Computed values

La2Pt6AlB (space group I4mm) was studied in DFT (r2SCAN), where its electric field gradient Vzz at La equals 2.30 ×10²¹ V/m², its modulus of the lanthanum nuclear quadrupole coupling e²Qq/h equals 11.4 MHz, its highest-frequency La NQR line equals 2.45 MHz, its electric field gradient Vzz at Al equals -1.38 ×10²¹ V/m² and its quadrupole asymmetry parameter for aluminum equals 0.00. Sr3As4 (space group Fdd2) (start: r²SCAN) was studied in GW (G0W0 from r2SCAN), where its computed electronic band gap equals 1.39 eV. Within hybrid DFT (HSE06), La2PtAuGa4Al8 (space group I4/mmm) is found to have a lowest q = 0 optical phonon frequency ν_opt (minus sign if imaginary) of 64.07 cm^-1. BiPtCr2O8 (space group Cmmm) was studied in r2SCAN+U, where its shortest Cr–O bond length equals 1.96 angstrom, its shortest Pt–O bond length equals 1.97 angstrom and its shortest Bi–O bond length equals 2.06 angstrom. Within r2SCAN+rVV10, tetragonal Cr5B3(101) with an orthorhombic Ni2Si(001) overlayer is found to have an interface separation energy of 5.02 J/m², a shortest interfacial contact distance of 1.99 angstrom and a CPD of -0.29 eV. A (10-11)-oriented surface of YCo4B (space group P6/mmm) (Y-terminated, with Co beneath) was studied in DFT (r2SCAN), where its work function φ equals 3.18 eV. ScRhZnAu (space group Pmmm) was studied in DFT (r2SCAN), where its computed electronic band gap equals 0.00 eV. Within r2SCAN+rVV10, Y5As2Se (space group Pnma) is found to have a mass per unit volume of 5.80 g/cm^3, an energy relative to competing phases of 161 meV atom⁻¹, an E_coh of 5.14 eV atom⁻¹ and a DOS at EF of 0.57 per eV per atom. NiRh4Ga3 (space group Pmmm) was studied in DFT (r2SCAN), where its net magnetic moment μ equals 0.21 Bohr magnetons per atom. Y2CuAuSn2 (space group Pm) was studied in DFT (r2SCAN), where its computed electronic band gap equals 0.00 eV. MnPd4Pt (space group C2/m) (under biaxial strain of +3% in the (001) plane) was studied in hybrid DFT (HSE06), where its DOS within ~0.4 eV of EF equals 0.571 states/eV per atom, its degree of spin polarisation around EF equals -34.39 % and its largest local spin magnetic moment μ_spin equals 4.502 μB. Within r2SCAN+rVV10 shifted to the HSE06 gap, C15H8O7S (space group P-1) is found to have a computed offset of the absorption onset above the band gap of 0.05 eV, a lowest photon energy with direct absorption coefficient α_dir ≥ 10 μm⁻¹ of 2.30 eV, an α at 589 nm (direct transitions only) of 0.00 per μm and a photovoltaic efficiency limit of a 0.5 μm film from direct optical transitions of 16.5 %. Tl2Cu2TiTe4 (space group C222) was studied in r2SCAN+rVV10, where its hull distance equals 0.0 meV atom⁻¹, its E_coh equals 3.55 eV atom⁻¹, its mass per unit volume equals 7.18 g/cm^3 and its ΔHf (incl. SOC) equals -0.412 eV atom⁻¹. Rb2SrThO4 (space group P2/m) was studied in r2SCAN with spin–orbit coupling, where its SOC-induced valence-band spin splitting equals 0.00 meV, its valence-band linear Rashba/Dresselhaus spin-splitting coefficient equals 0.00 eV Å, its spin splitting ΔCB equals 0.00 meV and its conduction-band spin-splitting constant α equals 0.00 eV Å. Sr3ZrF10 (space group Cmcm) was studied in DFT (r2SCAN), where its volume equals 13.8 Å³ per atom. TiRuO4 (space group Cmmm) was studied in DFT (r2SCAN), where its 44 component of the elastic stiffness tensor in Voigt notation equals 126 GPa, its 55 component of the elastic stiffness tensor in Voigt notation equals 105 GPa and its 66 component of the elastic stiffness tensor in Voigt notation equals 41.7 GPa.